DFT results

Hf₄CS₅ [C2/m] / DFT-r2SCAN / σ_abs/V for a small spherical nanoparticle in water at λ = 400–700 nm: 12 μm²/μm³ / σ_abs/V for a small spherical nanoparticle in water at λ = 700–1350 nm: 6.7 μm²/μm³
CoZr₂S₄ [Cm] / DFT-r2SCAN / enthalpy of formation: -1.5 eV atom⁻¹